DFT results

RuAgLaO4 (P21/c) | r2SCAN | formation energy -1.9 eV per atom
CrTi5Se6 (P-31m) | LDA (remark: doubtful: it includes the strain energy of another functional's geometry) | formation energy -1.0 eV per atom
Ga7Cu5Sr (Imm2) | r2SCAN | formation energy -0.2 eV per atom
Zn2Ag3La (P6/mmm) | r2SCAN | formation energy -0.2 eV per atom
PdNi6Fe5 (Cmmm) | r2SCAN | formation energy -0.1 eV per atom
AlMo4C2As (P-6m2) | PBEsol | formation energy -0.2 eV per atom
NpCrSr2S6 (P21/c) | r2SCAN | formation energy -1.8 eV per atom
Ag2CaS2 (P-3m1) | PBEsol+D3(BJ) | formation energy -1.0 eV per atom
Pt8Mn2P (P4/mmm) | r2SCAN | formation energy -0.5 eV per atom
ordered Ba0.5Sr1.5ZrS2Te2 (Amm2) | N12 | formation energy -1.5 eV per atom
vanadium(IV) telluride (P-6m2) | r²SCAN+rVV10 | formation energy -0.4 eV per atom
SnSe7 (P1) | r²SCAN+rVV10 | formation energy -0.1 eV per atom
MnGeF6 (Fm-3m) | r²SCAN+U | formation energy -2.8 eV per atom
molybdenum oxide trifluoride (Cm) | r²SCAN+U+rVV10 | formation energy -2.5 eV per atom
Au3YSi2 (P6/mmm) | AM05 | formation energy -0.3 eV per atom
Zn2Pd2Cu2Ca (Imm2) | N12 | formation energy -0.3 eV per atom